{"compound": "Bi₂O₃", "space_group": "#14", "system": "point defect Zr_Bi, Wyckoff 4e, fractional coordinates (0.07, 0.13, 0.16), defect formation energy minimized over allowed chemical potentials", "method": "r2SCAN with HSE06 band edges", "energy of formation for net charge +1 with the electron chemical potential at the VBM [eV]": -0.92, "energy of formation for net charge -1 with the electron chemical potential at the VBM [eV]": 4.80}
{"compound": "GaAl₂N₃", "space_group": "#8", "system": "point defect C_N, Wyckoff position 2a at (0.85, 0, 0.82), chemical potentials most favourable to the defect", "method": "r2SCAN with HSE06 band edges", "energy of formation for net charge +3 with the electron chemical potential at the VBM [eV]": 2.30, "energy of formation for net charge 0 with the electron chemical potential at the VBM [eV]": 2.91, "energy of formation for net charge -1 with the electron chemical potential at the VBM [eV]": 4.55}